compound; symmetry; case; theory; remark; result
Ga2AlAs2Sb; P3m1, trigonal; -; WC; -; mean atomic volume 25.3 Å³/atom
AgBiSF2; Cmcm; -; r2SCAN; -; "sulfur electric field gradient (Vzz) -3.52 ×10²¹ V/m²; (Vxx − Vyy)/Vzz at the S site 0.89; magnitude of the S quadrupole coupling constant 5.90 MHz; highest pure quadrupole resonance frequency of sulfur 3.31 MHz; fluorine electric field gradient (Vzz) 4.38 ×10²¹ V/m²; (Vxx − Vyy)/Vzz at the F site 0.72"
FrCuCl6; P-1, triclinic; -; r2SCAN+rVV10 shifted to the HSE06 gap; -; "long-wavelength index of refraction 1.99; high-frequency dielectric constant 3.97; real part of the complex refractive index at 589 nm 2.03; long-wavelength Δn 0.153; refractive-index anisotropy at 589 nm 0.667; photon energy at which the direct absorption coefficient reaches 1 μm⁻¹ 1.96 eV"
Dy2OS2; P21/c, monoclinic; chlorine-for-sulfur substitution (Cl(S)), 4e (0.18, 0.63, 0.58), under optimal growth conditions for forming this defect; r2SCAN with HSE06 band edges; -; "charge-state +1 formation energy (EF at the VB maximum) -2.14 eV; charge-state 0 formation energy (EF at the VB maximum) 1.31 eV"
K3Bi3USe8; R-3m, rhombohedral; -; r2SCAN+rVV10; -; magnetic moment per atom 0.00 μ_B/atom
Fe3Ni8; C2/m, monoclinic; -; r2SCAN; -; "maximum local magnetic moment 3.12 Bohr magnetons; saturation magnetisation μ_0M_s 1.41 T; Fermi-level spin polarization magnitude 66 %; ferromagnetic stabilization energy relative to the lowest competing magnetic order 39 meV per magnetic atom"
MgNiRuGa; Pmmm, orthorhombic; -; r2SCAN; -; "gallium electric field gradient (Vzz) -6.44 ×10²¹ V/m²; (Vxx − Vyy)/Vzz at the Ga site 0.47; magnitude of the Ga quadrupole coupling constant 26.6 MHz; highest pure quadrupole resonance frequency of gallium 13.8 MHz"
MgGaN; P4/nmm, tetragonal; -; r2SCAN; -; formation enthalpy -0.59 eV per atom
Pb3SiGe4; Pmm2, orthorhombic; -; PET-MAD-S 1.6 (machine-learned potential); -; "VRH shear modulus G 21.52 GPa; Hill-averaged Young's modulus 56.39 GPa; maximum zone-centre vibrational frequency of the computational cell 340.4 cm^-1; mixing enthalpy with respect to Pmm2 Pb3Ge5 and Pmm2 Pb3Si5 3.254 meV atom⁻¹; Poisson's ratio (Voigt–Reuss–Hill average) 0.310; longitudinal sound velocity vl (polycrystalline) 3.411 km/s"
CBr4N2S3; Pna21, orthorhombic; -; TASK; doubtful; mh* (harmonic average over directions) 3.308 m0
Zr6NiSb2; P-62m, hexagonal; -; r2SCAN; -; magnetic moment per atom 0.00 μ_B/atom
Rb2K2HgBi2; R-3m, rhombohedral; -; r2SCAN with spin–orbit coupling; -; "spin-splitting energy ΔE (VB) 0.00 meV; coefficient α of the SOC-induced valence-band spin splitting 0.00 eV Å; magnitude of the conduction-band spin splitting 0.00 meV; linear spin-splitting coefficient of the conduction band 0.00 eV Å"